Computed values

Q: What does MACE-MPA-0 (machine-learned potential) give for Mg4SiGeO8 (space group F-43m)?
A: The unit-cell volume is 568.1 Å³, the number of formula units Z is 4 and the volume per atom is 10.14 Å³.

Q: What does AM05 give for In1 Pd1 (space group R-3m)?
A: The conventional cell volume (hexagonal axes, Z = 3) is 103.8 Å³.

Task: estimate the PET-OMat-S+D3(BJ) (machine-learned potential) result for Hg1 S4 Sb2 (space group C2/m).
Answer: unit cell volume 679.0 Å³ and number of atoms in the cell 28

Q: What does r2SCAN+rVV10 give for emplectite (BiCuS2)?
A: The unit-cell volume (16 atoms) is 345.3 Å³.